Computed values

According to r2SCAN+U, MnAsO4 in Cc, no. 9 has an As–O nearest-neighbor distance of 1.71 Å and a Mn–O nearest-neighbor distance of 1.91 Å.
At the r2SCAN+rVV10 level, Cu2Te in C2/m, no. 12 shows a dNN(Cu–Cu) of 2.48 Å and a Cu–Te nearest-neighbor distance of 2.58 Å.
According to DFT-r2SCAN, RaZnOS in Cmcm has a Zn–O nearest-neighbor distance of 1.99 Å, a Zn–S nearest-neighbor distance of 2.35 Å and a Ra–O nearest-neighbor distance of 2.93 Å.
According to DFT-r2SCAN, Rh6CoMo5 in Immm, no. 71 has a Mo–Rh nearest-neighbor distance of 2.67 Å, a Co–Rh nearest-neighbor distance of 2.68 Å and a dNN(Mo–Mo) of 2.71 Å.
According to r2SCAN+rVV10, ZnLiRbPo2 in I-4m2, no. 119 has a Li–Po nearest-neighbor distance of 2.81 Å, a Zn–Po nearest-neighbor distance of 2.81 Å and a Rb–Po nearest-neighbor distance of 3.85 Å.
At the DFT-r2SCAN level, V2NpNa3S6 in C2/m, no. 12 shows a V–S nearest-neighbor distance of 2.50 Å, a Np–S nearest-neighbor distance of 2.67 Å and a Na–S nearest-neighbor distance of 2.77 Å.
At the DFT-r2SCAN level, NH4Sb4F13 in I-4, no. 82 shows a N–H nearest-neighbor distance of 1.02 Å, a H–F nearest-neighbor distance of 1.95 Å and a Sb–F nearest-neighbor distance of 1.96 Å.
At the DFT-r2SCAN level, GaPt9La2 in Cmmm, no. 65 shows a Pt–Ga nearest-neighbor distance of 2.64 Å, a dNN(Pt–Pt) of 2.67 Å and a La–Pt nearest-neighbor distance of 3.08 Å.
According to DFT-r2SCAN, PtCaAs in I4_1md, no. 109 has a Pt–As nearest-neighbor distance of 2.41 Å and a Ca–As nearest-neighbor distance of 3.19 Å.
According to DFT-r2SCAN, RbCrUO6(OH)·H2O in P2_1/c, no. 14 has an O–H nearest-neighbor distance of 0.97 Å, a Cr–O nearest-neighbor distance of 1.60 Å, a U–O nearest-neighbor distance of 1.79 Å and a Rb–O nearest-neighbor distance of 2.93 Å.
According to DFT-r2SCAN, Rh2Zr4N in Fd-3m, no. 227 has a Zr–N nearest-neighbor distance of 2.31 Å and a Zr–Rh nearest-neighbor distance of 2.74 Å.
At the r2SCAN+rVV10 level, IrTe2 in P-3m1 shows an Ir–Te nearest-neighbor distance of 2.65 Å.
At the r2SCAN+rVV10 level, YbSr2SbBr3 in P4/mmm, no. 123 shows a Sr–Br nearest-neighbor distance of 3.09 Å and an Yb–Sb nearest-neighbor distance of 3.09 Å.
At the DFT-r2SCAN level, VZrAs in Pnma, no. 62 shows a V–As nearest-neighbor distance of 2.54 Å and a Zr–As nearest-neighbor distance of 2.73 Å.
According to DFT-r2SCAN, Na3CO3F in R-3c, no. 167 has a C–O nearest-neighbor distance of 1.29 Å and a Na–F nearest-neighbor distance of 2.30 Å.
At the r2SCAN+U level, InCo4O8 in Cm, no. 8 shows a Co–O nearest-neighbor distance of 1.85 Å and an In–O nearest-neighbor distance of 2.00 Å.
At the DFT-r2SCAN level, NiNaRbP2 in Cmcm, no. 63 shows a dNN(P–P) of 2.18 Å, a Ni–P nearest-neighbor distance of 2.23 Å, a Na–Ni nearest-neighbor distance of 2.90 Å and a Rb–P nearest-neighbor distance of 3.43 Å.
At the DFT-r2SCAN level, Au3Yb7 in P6_3mc, no. 186 shows an Yb–Au nearest-neighbor distance of 2.93 Å.
According to r2SCAN+U, Nb2NiO6 in C2/m, no. 12 has a Nb–O nearest-neighbor distance of 1.89 Å and a Ni–O nearest-neighbor distance of 2.03 Å.
According to r2SCAN+rVV10, BiLa4Sb2N2 in C2/m, no. 12 has a La–N nearest-neighbor distance of 2.19 Å and a Bi–Sb nearest-neighbor distance of 3.25 Å.
According to r2SCAN+U+rVV10, MnSrCl4 in I4_1/amd, no. 141 has a Mn–Cl nearest-neighbor distance of 2.35 Å and a Sr–Cl nearest-neighbor distance of 2.92 Å.
According to DFT-r2SCAN, NiCoLaGe2 in I-4m2, no. 119 has a Co–Ge nearest-neighbor distance of 2.38 Å, a Ni–Ge nearest-neighbor distance of 2.38 Å and a La–Ge nearest-neighbor distance of 3.24 Å.
At the DFT-r2SCAN level, MgAg2CaF6 in P2_1/c, no. 14 shows a Mg–F nearest-neighbor distance of 1.98 Å, a Ca–F nearest-neighbor distance of 2.23 Å and an Ag–F nearest-neighbor distance of 2.40 Å.
According to DFT-r2SCAN, PdCs2F5 in P4/mmm, no. 123 has a Pd–F nearest-neighbor distance of 1.96 Å and a Cs–F nearest-neighbor distance of 3.14 Å.
According to DFT-r2SCAN, ZnCu2Ta in P4/mmm, no. 123 has a Cu–Zn nearest-neighbor distance of 2.53 Å and a Ta–Cu nearest-neighbor distance of 2.74 Å.
According to DFT-r2SCAN, SrAgScSe3 in C2/m has an Ag–Se nearest-neighbor distance of 2.61 Å, a Sc–Se nearest-neighbor distance of 2.74 Å and a Sr–Se nearest-neighbor distance of 3.05 Å.
At the r2SCAN+U level, TlSrNpBr6 in P-31c shows a Np–Br nearest-neighbor distance of 2.92 Å, a Sr–Br nearest-neighbor distance of 3.05 Å and a Tl–Br nearest-neighbor distance of 3.35 Å.
At the r2SCAN+rVV10 level, TlNaCsBr3 in P2_1/m, no. 11 shows a Na–Br nearest-neighbor distance of 2.83 Å, a Tl–Br nearest-neighbor distance of 3.31 Å and a Cs–Br nearest-neighbor distance of 3.58 Å.
At the DFT-r2SCAN level, AlGaCu2Ca in P4/nmm, no. 129 shows a Cu–Al nearest-neighbor distance of 2.43 Å, a Cu–Ga nearest-neighbor distance of 2.49 Å and a Ca–Cu nearest-neighbor distance of 3.18 Å.
At the r2SCAN+U+rVV10 level, FeI2 in C2/m, no. 12 shows a Fe–I nearest-neighbor distance of 2.81 Å.
According to r2SCAN+rVV10, C11H9ClN2O2 in P-1, no. 2 has a H–N nearest-neighbor distance of 1.02 Å, a H–O nearest-neighbor distance of 1.03 Å, a C–H nearest-neighbor distance of 1.08 Å, a C–N nearest-neighbor distance of 1.16 Å, a C–O nearest-neighbor distance of 1.25 Å and a dNN(C–C) of 1.38 Å.
At the DFT-r2SCAN level, CuCa2Ge3 in P6/mmm, no. 191 shows a Cu–Ge nearest-neighbor distance of 2.32 Å and a Ca–Ge nearest-neighbor distance of 3.20 Å.